{"formula": "orthorhombic Pt₄Rh₃", "sg": "Immm, #71", "xc": "r2SCAN", "energy above hull (E_hull) [meV atom⁻¹]": 9, "cohesive energy (E_coh) [eV atom⁻¹]": 5.60, "N(E_F) [per eV per atom]": 1.54, "γ_band [mJ/(mol K²)]": 25.34, "density [g cm⁻³]": 17.61, "DFT+SOC formation energy [eV atom⁻¹]": -0.025}
{"formula": "TiFe4In", "sg": "F-43m", "xc": "PBEsol+DMFT", "Sommerfeld coefficient γ [mJ/(mol K²)]": 84.36}
{"formula": "cubic Zn₁₃Sr", "sg": "Fm3̄c, #226", "xc": "r2SCAN", "energy above hull (E_hull) [meV atom⁻¹]": 2, "cohesive energy (E_coh) [eV atom⁻¹]": 1.71, "N(E_F) [per eV per atom]": 0.15, "γ_band [mJ/(mol K²)]": 4.9, "density [g cm⁻³]": 7.04}
{"formula": "orthorhombic Co₂Mg₂Sc₇", "sg": "Imm2, #44", "xc": "r2SCAN", "energy above hull (E_hull) [meV atom⁻¹]": 121, "cohesive energy (E_coh) [eV atom⁻¹]": 3.78, "N(E_F) [per eV per atom]": 0.80, "γ_band [mJ/(mol K²)]": 20.8, "density [g cm⁻³]": 3.31}
{"formula": "TiTaFe2", "sg": "P4/mmm", "xc": "r2SCAN", "energy above hull (E_hull) [meV atom⁻¹]": 31, "cohesive energy (E_coh) [eV atom⁻¹]": 5.63, "N(E_F) [per eV per atom]": 0.54, "γ_band [mJ/(mol K²)]": 5.08, "density [g cm⁻³]": 10.25, "DFT+SOC formation energy [eV atom⁻¹]": -0.143}
{"formula": "tetragonal ZnCu₂Pd", "sg": "I4̄m2, #119", "xc": "r2SCAN", "energy above hull (E_hull) [meV atom⁻¹]": 49, "cohesive energy (E_coh) [eV atom⁻¹]": 3.59, "N(E_F) [per eV per atom]": 0.25, "γ_band [mJ/(mol K²)]": 2.32, "density [g cm⁻³]": 9.70}
{"formula": "orthorhombic Ni₅Sc₆", "sg": "Immm, #71", "xc": "r2SCAN", "energy above hull (E_hull) [meV atom⁻¹]": 31, "cohesive energy (E_coh) [eV atom⁻¹]": 4.71, "N(E_F) [per eV per atom]": 0.67, "γ_band [mJ/(mol K²)]": 17.4, "density [g cm⁻³]": 5.08}
{"formula": "orthorhombic Ga₃Ni₅La₂", "sg": "Ibam, #72", "xc": "r2SCAN", "energy above hull (E_hull) [meV atom⁻¹]": 60, "cohesive energy (E_coh) [eV atom⁻¹]": 4.42, "N(E_F) [per eV per atom]": 0.67, "γ_band [mJ/(mol K²)]": 15.9, "density [g cm⁻³]": 7.75}
{"formula": "orthorhombic ordered Cd₀.₄Zn₀.₆O", "sg": "Cmc2₁, #36", "xc": "PET-MAD, harmonic, at constant volume, on a structure that the potential relaxed and DFT didn't", "MLIP harmonic C_V(298 K) [J/(mol K)]": 41.6}
{"formula": "monoclinic MoLuO₄", "sg": "C2/c, #15", "xc": "r²SCAN, quasi-harmonic to first order, at constant pressure, with the electrons' part, if any", "r2SCAN isobaric heat capacity at 300 K [J/(mol K)]": 116.4}
{"formula": "orthorhombic AuAg₂La₃", "sg": "Cmmm, #65", "xc": "r2SCAN", "energy above hull (E_hull) [meV atom⁻¹]": 21, "cohesive energy (E_coh) [eV atom⁻¹]": 3.95, "N(E_F) [per eV per atom]": 0.76, "γ_band [mJ/(mol K²)]": 10.80, "density [g cm⁻³]": 8.37, "DFT+SOC formation energy [eV atom⁻¹]": -0.469}
{"formula": "tetragonal Ir₂Cr₂Ti₃Hf", "sg": "I4mm, #107", "xc": "PBEsol+DMFT", "Sommerfeld coefficient γ [mJ/(mol K²)]": 15.640}
{"formula": "tetragonal Sn₂Ag₂Ba", "sg": "I4/mmm, #139", "xc": "r2SCAN", "constant-volume heat capacity at 50 K [J/(mol K)]": 73.5, "constant-volume heat capacity at 100 K [J/(mol K)]": 106.5, "constant-volume heat capacity at 200 K [J/(mol K)]": 119.5, "constant-volume heat capacity at 298 K [J/(mol K)]": 122.5, "constant-volume heat capacity at 600 K [J/(mol K)]": 124.0, "constant-volume heat capacity at 1000 K [J/(mol K)]": 124.5}
{"formula": "Ta4AuC2S", "sg": "P-6m2", "xc": "r2SCAN", "energy above hull (E_hull) [meV atom⁻¹]": 70, "cohesive energy (E_coh) [eV atom⁻¹]": 7.34, "N(E_F) [per eV per atom]": 0.28, "γ_band [mJ/(mol K²)]": 5.20, "density [g cm⁻³]": 14.32, "DFT+SOC formation energy [eV atom⁻¹]": -0.663}
{"formula": "orthorhombic TiZrHfSi₄SbSe", "sg": "Amm2, #38", "xc": "r²SCAN, harmonic, at constant volume", "isochoric heat capacity at 298 K from r2SCAN harmonic lattice dynamics [J/(mol K)]": 201.6}
{"formula": "CuCo2(AsO4)2", "sg": "P-1", "xc": "r²SCAN+U", "vibrational entropy S_vib at T = 50 K [J/(mol K)]": 17, "vibrational entropy S_vib at T = 100 K [J/(mol K)]": 65, "vibrational entropy S_vib at T = 200 K [J/(mol K)]": 166, "vibrational entropy S_vib at T = 298 K [J/(mol K)]": 252, "vibrational entropy S_vib at T = 600 K [J/(mol K)]": 442, "vibrational entropy S_vib at T = 1000 K [J/(mol K)]": 597}